Simulation summary

Q: What does SCAN give for Nb3TaAs2P2 in C2?
A: The DOS within ~0.4 eV of EF is 0.224 states/eV per atom.

Q: What does PBEsol give for the tantalum tin sulfide TaSnS4 in P21/m?
A: The DOS within ~0.4 eV of EF is 0.264 states/eV per atom.

Q: What does r²SCAN+SOC give for a neutral Au vacancy (site 3 of 4) in La3Au8Al3 in P-1 (28-atom cell)?
A: The DOS within ~0.4 eV of EF is 0.509 states/eV per atom.

Task: estimate the HSE06 result for the Ba-Pd-Sn compound BaPd2Sn2 in P-1 (remark: doubtful).
Answer: DOS within ~0.4 eV of EF 0.378 states/eV per atom

Task: estimate the r²SCAN+SOC result for the Hg-Sn-Bi compound HgSnBi2 in P42/mmc.
Answer: DOS within ~0.4 eV of EF 0.536 states/eV per atom

Q: What does OFR2 give for Ta4WCrZr2C8 in P-1 ((001)-plane biaxial strain: +3%, cell clamped out of plane)?
A: The DOS within ~0.4 eV of EF is 0.352 states/eV per atom, the near-EF spin polarization is 1.53 % and the maximum site-projected spin moment is 2.497 μ_B.

Task: estimate the HSE06 result for the palladium germanide Pd3Ge in I4/mcm.
Answer: DOS within ~0.4 eV of EF 0.190 states/eV per atom

Task: estimate the HSE06 result for Si substituting for As (next to 1 As) in InAlAs2 in Amm2 (1 in 18).
Answer: DOS within ~0.4 eV of EF 0.260 states/eV per atom